| Compound | Symmetry | System | Method | Remark | Result |
|---|---|---|---|---|---|
| SmBiTe3 | R3m | - | HSE06+D3 | 4f moments left out | magnetization M 0.0 μB/atom |
| C6H8N3O9PPb | P-1, no. 2 | - | r2SCAN+rVV10 | - | E_above_hull 441 meV per atom; E_coh 4.58 eV per atom; D_calc 2.83 g/cm³; ΔHf (incl. SOC) -0.584 eV per atom |
| SnPd2Ag | P4mm, no. 99 | - | DFT (PBEsol) | - | min. optical phonon freq. at Γ (imag. as negative) 82.78 cm⁻¹ |
| TaIr | P4/mmm | - | DFT (r2SCAN) | - | shear modulus μ 116 GPa; Young modulus 308 GPa |
| Hf4CO3 | Pm-3m | - | DFT (PBEsol) | - | D_calc 13.76 g/cm³; mean nearest-neighbour (NN) spacing 2.269 Å; a-axis length 4.538 Å; ⟨dNN⟩ (O site, 6-fold coordination) 2.269 Å |
| half-Heusler BiCoHf | - | - | RPA@r2SCAN | - | ΔEf -0.4 eV per atom |
| PtPd2Ba6 | Pnnm, no. 58 | - | DFT (r2SCAN) | - | distance between the nearest barium and platinum atoms 3.09 Å; distance between the nearest barium and palladium atoms 3.19 Å |
| α-CrCdO4 | - | p-type carriers | r2SCAN + SOC | - | S (600 K, doping 1e+18 cm⁻³) 680 uV/K; S (600 K, doping 1e+19 cm⁻³) 482 uV/K; S (600 K, doping 1e+20 cm⁻³) 293 uV/K; S (600 K, doping 1e+21 cm⁻³) 152 uV/K |